Simulation summary

Within r2SCAN meta-GGA, PdMn₄Ti₅ (P4/mmm) is found to have a net moment per formula unit of 0.00 μB.
Within DFT (PBE), Co₄Fe₃S (Im3̄m) is found to have a net moment per formula unit of 15.07 μB.
Within r2SCAN meta-GGA, Ga₃Ni₄Mg (Im3̄m) is found to have a net moment per formula unit of 0.00 μB.
Within r2SCAN+rVV10, InTeS (P21/c) is found to have a net moment per formula unit of 0.00 μB.
Pr₂SeS₂ (I4̄2d) was studied in r2SCAN+rVV10 (remark: 4f moments left out), where its net moment per formula unit equals 0.00 μB.
MgMn3GeSe2 (P4/nmm) was studied in r2SCAN meta-GGA, where its net moment per formula unit equals 0.00 μB.
Within DFT (PBEsol), CrRbSe₂ (R3m) is found to have a net moment per formula unit of 3.0 μB.
ZrZnK₂Se₃S (Cm) was studied in r2SCAN meta-GGA, where its net moment per formula unit equals 0.00 μB.